Computed values

compound  symmetry  experiment  method  computed electronic band gap [eV]
CsCdAuS2  Cmme  CsCdAuS2 (phase not stated): band gap = 3.0 eV  r2SCANh  3.19